{"formula": "monoclinic Hf2MgN6Zr3", "sg": "No. 12", "xc": "r2SCAN meta-GGA", "electron occupation of the 5d subshell per hafnium atom": 2.3, "occupied Hf 5d band centre relative to EF [eV]": -4.70, "electron occupation of the 4d subshell per zirconium atom": 2.4, "occupied Zr 4d band centre relative to EF [eV]": -4.20, "electron occupation of the 2p subshell per nitrogen atom": 4.2, "occupied N 2p band centre relative to EF [eV]": -5.05}
{"formula": "tetragonal CdIn2O4 (cadmium indate)", "sg": "No. 111", "xc": "DFT (PBEsol)", "lowest zone-center optical phonon frequency (negative if imaginary) [cm⁻¹]": 72.39}
{"formula": "MgIn2O4", "sg": "Imma", "xc": "r2SCAN meta-GGA", "phonon cutoff frequency [cm⁻¹]": 669, "average phonon wavenumber [cm⁻¹]": 344, "TD derived from the average phonon frequency [K]": 660, "largest phonon DOS gap [cm⁻¹]": 20, "zero-point energy [meV per atom]": 64.0, "cV(298 K) [J/(g K)]": 0.428}
{"formula": "In3VO6", "sg": "Ia-3", "xc": "HSE06 hybrid DFT", "V/N [Å3/atom]": 12.3}
{"formula": "orthorhombic CuKO", "sg": "No. 63", "xc": "r2SCAN meta-GGA", "electron effective mass [mₑ]": 1.07}
{"formula": "ZrNi5Si", "sg": "P4/mmm", "xc": "r2SCAN meta-GGA", "Zr 4d PDOS at EF (states/eV/Zr atom)": 0.12, "Ni 3d PDOS at EF (states/eV/Ni atom)": 0.23, "Si 3p PDOS at EF (states/eV/Si atom)": 0.31}
{"formula": "monoclinic O13P3V3Zn", "sg": "No. 4", "xc": "r2SCAN+U", "net magnetic moment μ [μB per atom]": 0.30}
{"formula": "monoclinic Ca3P4Sr2", "sg": "No. 14", "case": "electrons in the conduction band", "xc": "HSE06+SOC", "Seebeck coefficient S at T = 300 K and doping concentration 1e+18 cm⁻³ [μV/K]": -708, "Seebeck coefficient S at T = 300 K and doping concentration 1e+19 cm⁻³ [μV/K]": -509, "Seebeck coefficient S at T = 300 K and doping concentration 1e+20 cm⁻³ [μV/K]": -312, "Seebeck coefficient S at T = 300 K and doping concentration 1e+21 cm⁻³ [μV/K]": -116}